DFT results

With r2SCAN, we obtain for BaLa₂PtO₅ (space group P4/mbm, #127) (calculated at 300 K) a frequency ω at which the normalized cumulative κL of 100 nm grains reaches 50% of 88 1/cm and a frequency ω at which the normalized cumulative κL of 100 nm grains reaches 90% of 333 1/cm.

Calculations on CsAgPSe3 (space group P21/c) (at 300 K) with r2SCAN+rVV10 yield a frequency ω at which the normalized cumulative κL of 100 nm grains reaches 50% of 22 1/cm and a frequency ω at which the normalized cumulative κL of 100 nm grains reaches 90% of 98 1/cm.

With r2SCAN+U, we obtain for CaMnP2O7 (space group P-1) (at 300 K) a frequency ω at which the normalized cumulative κL of 100 nm grains reaches 50% of 80 1/cm and a frequency ω at which the normalized cumulative κL of 100 nm grains reaches 90% of 261 1/cm.

Calculations on SrCa2F6 (space group I4/mmm) (at 600 K) with r2SCAN yield a frequency ω at which the normalized cumulative κL of 100 nm grains reaches 50% of 99 1/cm and a frequency ω at which the normalized cumulative κL of 100 nm grains reaches 90% of 257 1/cm.

With r2SCAN, we obtain for NaAgO (space group I4/mmm, #139) (calculated at 300 K) a frequency ω at which the normalized cumulative κL of 100 nm grains reaches 50% of 60 1/cm and a frequency ω at which the normalized cumulative κL of 100 nm grains reaches 90% of 241 1/cm.